We ran rigid-ion Morse (force field) on Ba3ZrTi2O9 in P4/mmm and found that its unit-cell volume is 203.0 Å³, its number of formula units Z is 1 and its volume per atom is 13.54 Å³. When AgCu<sub>2</sub>F<sub>6</sub> in C2/m, monoclinic is calculated with r2SCAN+U, the unit-cell volume (18 atoms) is 229.3 Å³ and the volume per atom is 12.74 Å³. We ran MACE-MPA-0 (machine-learned potential) on YLuO<sub>3</sub> in Pm-3m, cubic and found that its unit-cell volume (Z = 1) is 73.76 Å³. We ran r2SCAN meta-GGA on ThCr2Si2-type KNi<sub>2</sub>Se<sub>2</sub> and found that its unit-cell volume is 202.0 Å³ and its number of atoms in the cell is 10. We ran r2SCAN meta-GGA on SiGe<sub>7</sub> in Cm, monoclinic and found that its unit-cell volume is 358.8 Å³ and its number of atoms in the cell is 16. We ran DFT (PBEsol) on TaW3Mo4 in Pmmm and found that its unit-cell volume is 125.7 Å³ and its number of atoms in the cell is 8. When A-site-ordered perovskite BaLaCo<sub>2</sub>O<sub>6</sub> in P4/mmm, tetragonal is calculated with r2SCAN meta-GGA, the unit-cell volume (10 atoms) is 115.7 Å³. When La2Hf in Immm is calculated with PET-OMat-S (machine-learned potential), the unit-cell volume is 185.9 Å³, the number of formula units Z is 2 and the volume per atom is 30.98 Å³. We ran PW91 on MnSb in Cmcm, orthorhombic and found that its unit-cell volume is 164.1 Å³, its number of atoms in the cell is 8 and its volume per atom is 20.52 Å³. When ZrTi<sub>2</sub>O in Cmmm, orthorhombic is calculated with r2SCAN meta-GGA, the unit-cell volume is 118.4 Å³ and the number of atoms in the cell is 8. We ran r2SCAN+rVV10 on CdI2-type YbI<sub>2</sub> and found that its unit-cell volume is 117.4 Å³, its number of formula units Z is 1 and its volume per atom is 39.15 Å³. When YScIn<sub>4</sub>N<sub>6</sub> in C2/m, monoclinic is calculated with DFT (PBEsol), the unit-cell volume is 303.7 Å³ and the number of atoms in the cell is 24.